Calculated properties

## Sr2GaTaO6 [I4/m], Ga on Sr's site
r²SCAN with HSE06 band edges results
zero-phonon line for electron capture in charge state 0: 2.96 eV
lattice reorganization energy λ (e⁻ capture, initial q = 0): 1.83 eV
average phonon energy ⟨ħω⟩ for electron trapping at a defect of charge 0: 45 meV
Huang–Rhys factor (lower bound) for electron capture in the 0 charge state: 40.6
classical barrier for nonradiative electron capture in the 0 charge state: 0.17 eV
vertical emission energy for radiative electron capture by the 0 state: 1.12 eV

## scheelite strontium tungsten oxide [I41/a, no. 88], Cl_O center
r²SCAN with HSE06 band edges results
ZPL for capture of a valence-band hole (initial charge state 0): 3.97 eV
lattice relaxation energy for hole capture by the 0 charge state: 0.79 eV
mean energy of the phonons coupled to hole capture by a centre of charge 0: 84 meV
lower bound on the Huang–Rhys factor S for hole capture in charge state 0: 9.4
classical NMP hole-capture barrier (initial charge state 0): 3.21 eV
emission peak energy for radiative hole capture in charge state 0: 3.18 eV

## double perovskite PtMgLa2O6, V_La center
r²SCAN with HSE06 band edges results
remark: further charges may be stable
zero-phonon line for electron capture in charge state -2: 2.84 eV
lattice reorganization energy λ (e⁻ capture, initial q = -2): 0.78 eV
average phonon energy ⟨ħω⟩ for electron trapping at a defect of charge -2: 63 meV
Huang–Rhys factor (lower bound) for electron capture in the -2 charge state: 12.3
classical barrier for nonradiative electron capture in the -2 charge state: 1.38 eV
vertical emission energy for radiative electron capture by the -2 state: 2.07 eV

## pre-perovskite lead titanium oxide, Bi_Pb center
r²SCAN with HSE06 band edges results
remark: further charges may be stable
ZPL for capture of a valence-band hole (initial charge state 0): 3.34 eV
lattice relaxation energy for hole capture by the 0 charge state: 0.70 eV
mean energy of the phonons coupled to hole capture by a centre of charge 0: 75 meV
lower bound on the Huang–Rhys factor S for hole capture in charge state 0: 9.4
classical NMP hole-capture barrier (initial charge state 0): 2.47 eV
emission peak energy for radiative hole capture in charge state 0: 2.63 eV

## Pt3CaO6 [Cmmm, no. 65], N_O center, site 8p at 0.21 0.37 0
r²SCAN with HSE06 band edges results
remark: further charges may be stable
ZPL for capture of a valence-band hole (initial charge state -1): 0.60 eV
lattice relaxation energy for hole capture by the -1 charge state: 0.38 eV
mean energy of the phonons coupled to hole capture by a centre of charge -1: 59 meV
lower bound on the Huang–Rhys factor S for hole capture in charge state -1: 6.5
classical NMP hole-capture barrier (initial charge state -1): 0.03 eV

## beta-NaFeO2-type magnesium tin nitride, C_N center, site 4a at 0.08 0.62 0.38
r²SCAN with HSE06 band edges results
ZPL for capture of a valence-band hole (initial charge state -1): 1.65 eV
lattice relaxation energy for hole capture by the -1 charge state: 0.43 eV
mean energy of the phonons coupled to hole capture by a centre of charge -1: 53 meV
lower bound on the Huang–Rhys factor S for hole capture in charge state -1: 8.2
emission peak energy for radiative hole capture in charge state -1: 1.22 eV

## ordered GeSe0.875S0.125 [P-1, no. 2], Co_Ge center, site 2i at 0.33 0.73 0.63
DFT-HSE06 results
ZPL for capture of a valence-band hole (initial charge state -1): 0.95 eV
lattice relaxation energy for hole capture by the -1 charge state: 0.19 eV
mean energy of the phonons coupled to hole capture by a centre of charge -1: 21 meV
lower bound on the Huang–Rhys factor S for hole capture in charge state -1: 8.8
classical NMP hole-capture barrier (initial charge state -1): 0.78 eV
emission peak energy for radiative hole capture in charge state -1: 0.76 eV

## DyTb2Cs3S6 [C2/m, no. 12], Zr_Dy center
r²SCAN+rVV10 with HSE06 band edges results
remark: further charges may be stable
ZPL for capture of a valence-band hole (initial charge state 0): 2.50 eV
lattice relaxation energy for hole capture by the 0 charge state: 0.37 eV
mean energy of the phonons coupled to hole capture by a centre of charge 0: 33 meV
lower bound on the Huang–Rhys factor S for hole capture in charge state 0: 11.1
classical NMP hole-capture barrier (initial charge state 0): 3.11 eV
emission peak energy for radiative hole capture in charge state 0: 2.14 eV

## Cs3IO5 [Cmcm, no. 63], F_O center, site 8g at 0.19 0.75 0.25
r²SCAN with HSE06 band edges results
zero-phonon line for electron capture in charge state +1: 2.32 eV
classical barrier for nonradiative electron capture in the +1 charge state: 0.03 eV

## AlAgGe2O6 [C2/c, no. 15], V_Ge center
r²SCAN with HSE06 band edges results
remark: further charges may be stable
zero-phonon line for electron capture in charge state 0: 1.72 eV
lattice reorganization energy λ (e⁻ capture, initial q = 0): 0.82 eV
average phonon energy ⟨ħω⟩ for electron trapping at a defect of charge 0: 63 meV
classical barrier for nonradiative electron capture in the 0 charge state: 0.25 eV
vertical emission energy for radiative electron capture by the 0 state: 0.90 eV
luminescence band width at room temperature for capture of an electron by the defect with charge 0: 0.58 eV

## ZnPdF6 [R-3], Tb on Pd's site
r²SCAN with HSE06 band edges results
remark: further charges may be stable
zero-phonon line for electron capture in charge state 0: 2.73 eV
lattice reorganization energy λ (e⁻ capture, initial q = 0): 1.20 eV
average phonon energy ⟨ħω⟩ for electron trapping at a defect of charge 0: 31 meV
Huang–Rhys factor (lower bound) for electron capture in the 0 charge state: 38.4
classical barrier for nonradiative electron capture in the 0 charge state: 0.49 eV
vertical emission energy for radiative electron capture by the 0 state: 1.54 eV

## AgK2As3Se6 [P21/c, no. 14], N_Se center, site 4e at 0.22 0.09 0.92
r²SCAN+rVV10 with HSE06 band edges results
zero-phonon line for electron capture in charge state 0: 1.52 eV
lattice reorganization energy λ (e⁻ capture, initial q = 0): 0.16 eV
average phonon energy ⟨ħω⟩ for electron trapping at a defect of charge 0: 26 meV
Huang–Rhys factor (lower bound) for electron capture in the 0 charge state: 6.0
classical barrier for nonradiative electron capture in the 0 charge state: 2.88 eV
vertical emission energy for radiative electron capture by the 0 state: 1.36 eV

## BeZnGe2N4 [I-4, no. 82], V_Ge center, site 2d at 0 0.5 0.75
r²SCAN with HSE06 band edges results
remark: further charges may be stable
zero-phonon line for electron capture in charge state +1: 2.05 eV
lattice reorganization energy λ (e⁻ capture, initial q = +1): 0.88 eV
average phonon energy ⟨ħω⟩ for electron trapping at a defect of charge +1: 72 meV
Huang–Rhys factor (lower bound) for electron capture in the +1 charge state: 12.1
classical barrier for nonradiative electron capture in the +1 charge state: 0.39 eV
vertical emission energy for radiative electron capture by the +1 state: 1.17 eV

## zirconium disulphide (ZrS2) [P63mc, no. 186], vanadium on the Zr site
r²SCAN+rVV10 with HSE06 band edges results
zero-phonon line for electron capture in charge state 0: 0.96 eV
lattice reorganization energy λ (e⁻ capture, initial q = 0): 0.49 eV
average phonon energy ⟨ħω⟩ for electron trapping at a defect of charge 0: 33 meV
Huang–Rhys factor (lower bound) for electron capture in the 0 charge state: 15.0
classical barrier for nonradiative electron capture in the 0 charge state: 0.11 eV
vertical emission energy for radiative electron capture by the 0 state: 0.47 eV

## orthorhombic tritantalum pentanitride, Mo_Ta center, site 8f at 0 0.13 0.56
r²SCAN with HSE06 band edges results
ZPL for capture of a valence-band hole (initial charge state 0): 1.78 eV
lattice relaxation energy for hole capture by the 0 charge state: 0.46 eV
mean energy of the phonons coupled to hole capture by a centre of charge 0: 72 meV
lower bound on the Huang–Rhys factor S for hole capture in charge state 0: 6.4
classical NMP hole-capture barrier (initial charge state 0): 0.93 eV
emission peak energy for radiative hole capture in charge state 0: 1.31 eV

## WO2Cl2 [Pmc21], S on Cl's site
r²SCAN+rVV10 with HSE06 band edges results
remark: further charges may be stable
ZPL for capture of a valence-band hole (initial charge state -1): 2.04 eV
lattice relaxation energy for hole capture by the -1 charge state: 0.83 eV
mean energy of the phonons coupled to hole capture by a centre of charge -1: 53 meV
lower bound on the Huang–Rhys factor S for hole capture in charge state -1: 15.6
classical NMP hole-capture barrier (initial charge state -1): 0.45 eV
emission peak energy for radiative hole capture in charge state -1: 1.21 eV

## Al2Sr2O5 [Ima2, no. 46], Cl_O center, site 8c at 0.14 0.05 0.49
r²SCAN with HSE06 band edges results
ZPL for capture of a valence-band hole (initial charge state 0): 4.00 eV
lattice relaxation energy for hole capture by the 0 charge state: 1.56 eV
mean energy of the phonons coupled to hole capture by a centre of charge 0: 56 meV
lower bound on the Huang–Rhys factor S for hole capture in charge state 0: 27.9
classical NMP hole-capture barrier (initial charge state 0): 0.95 eV
emission peak energy for radiative hole capture in charge state 0: 2.43 eV

## double perovskite strontium yttrium tantalate, N_O center, site 4e at 0.35 0.23 0.04
r²SCAN with HSE06 band edges results
remark: further charges may be stable
zero-phonon line for electron capture in charge state 0: 3.26 eV
lattice reorganization energy λ (e⁻ capture, initial q = 0): 1.31 eV
average phonon energy ⟨ħω⟩ for electron trapping at a defect of charge 0: 50 meV
Huang–Rhys factor (lower bound) for electron capture in the 0 charge state: 26.4
vertical emission energy for radiative electron capture by the 0 state: 1.95 eV

## m-gallium monotelluride, V_Ga center, site 4i at 0.26 0 0.7
r²SCAN+rVV10 with HSE06 band edges results
ZPL for capture of a valence-band hole (initial charge state -2): 1.26 eV
lattice relaxation energy for hole capture by the -2 charge state: 0.22 eV
mean energy of the phonons coupled to hole capture by a centre of charge -2: 11 meV
lower bound on the Huang–Rhys factor S for hole capture in charge state -2: 20.4
classical NMP hole-capture barrier (initial charge state -2): 1.22 eV
emission peak energy for radiative hole capture in charge state -2: 1.04 eV

## 2H-aluminium nitride, Co_Al center
r²SCAN with HSE06 band edges results
zero-phonon line for electron capture in charge state 0: 3.09 eV
lattice reorganization energy λ (e⁻ capture, initial q = 0): 0.60 eV
average phonon energy ⟨ħω⟩ for electron trapping at a defect of charge 0: 88 meV
Huang–Rhys factor (lower bound) for electron capture in the 0 charge state: 6.7
classical barrier for nonradiative electron capture in the 0 charge state: 2.62 eV
vertical emission energy for radiative electron capture by the 0 state: 2.50 eV

## hexagonal perovskite barium nickel trioxide, La_Ba center
r²SCAN with HSE06 band edges results
remark: further charges may be stable
ZPL for capture of a valence-band hole (initial charge state 0): 2.37 eV
lattice relaxation energy for hole capture by the 0 charge state: 0.97 eV
mean energy of the phonons coupled to hole capture by a centre of charge 0: 47 meV
classical NMP hole-capture barrier (initial charge state 0): 0.51 eV
emission peak energy for radiative hole capture in charge state 0: 1.40 eV
emission bandwidth at room temperature for hole capture by a center of charge 0: 0.59 eV

## Te4O9 [R-3, no. 148], Cl_O center, site 18f at 0.03 0.18 0.9
r²SCAN+rVV10 with HSE06 band edges results
ZPL for capture of a valence-band hole (initial charge state -1): 2.43 eV
lattice relaxation energy for hole capture by the -1 charge state: 0.87 eV
mean energy of the phonons coupled to hole capture by a centre of charge -1: 62 meV
lower bound on the Huang–Rhys factor S for hole capture in charge state -1: 13.9
classical NMP hole-capture barrier (initial charge state -1): 0.71 eV
emission peak energy for radiative hole capture in charge state -1: 1.57 eV

## calcium indium sulfide (CaIn2S4) [Cccm, no. 66], S_In center
r²SCAN with HSE06 band edges results
remark: further charges may be stable
zero-phonon line for electron capture in charge state 0: 1.85 eV
lattice reorganization energy λ (e⁻ capture, initial q = 0): 0.62 eV
average phonon energy ⟨ħω⟩ for electron trapping at a defect of charge 0: 29 meV
Huang–Rhys factor (lower bound) for electron capture in the 0 charge state: 21.7
classical barrier for nonradiative electron capture in the 0 charge state: 0.61 eV
vertical emission energy for radiative electron capture by the 0 state: 1.23 eV

## Sr3GeO [Pnma, no. 62], H_i center
r²SCAN+rVV10 with HSE06 band edges results
zero-phonon line for electron capture in charge state 0: 0.45 eV
lattice reorganization energy λ (e⁻ capture, initial q = 0): 0.45 eV
average phonon energy ⟨ħω⟩ for electron trapping at a defect of charge 0: 54 meV
classical barrier for nonradiative electron capture in the 0 charge state: 0.00 eV